Simulation summary

r²SCAN+rVV10 with HSE06 band edges gives S vacancy in GaS in P-6m2 (site 2g at 0 0 0.35) a zero-phonon line for hole capture in charge state -1 of 1.67 eV, a relaxation energy for hole capture in charge state -1 of 0.39 eV, a mean phonon energy of the q → q + 1 hole-capture transition with q = -1 of 25 meV, a HR factor S, lower limit (h⁺ capture, charge state -1) of 15.5, a classical barrier for nonradiative hole capture in charge state -1 of 1.05 eV and a photoluminescence peak energy for radiative recombination of a valence-band hole with the defect in charge state -1 of 1.28 eV.
HSE06+BSE gives CsRb2KH4 in Cmmm a lowest direct exciton binding energy of 0.865 eV, an energy of the first bright exciton of 2.745 eV and a RI at 589 nm (incl. excitons) of 2.111.
r2SCAN gives bassanite (Ca2(SO4)2·H2O) in C2, no. 5 an average Bader volume of Ca of 11.9 Å^3, an average Bader volume of H of 2.0 Å^3, an average Bader volume of S of 3.4 Å^3 and an average Bader volume of O of 15.4 Å^3.
r2SCAN gives SrVHTeO6 in P21/c an elastic constant C46 of -2.4 GPa.